First-principles data

When Ba4Sr2Y3Sb3O18 in P1 is calculated with r2SCAN, the clamped-ion permittivity ε∞ computed with the r2SCAN functional is 3.88. We ran r2SCAN on Al₃AgAs₂Te₂ in P4̄m2, no. 115 and found that its clamped-ion permittivity ε∞ computed with the r2SCAN functional is 8.00.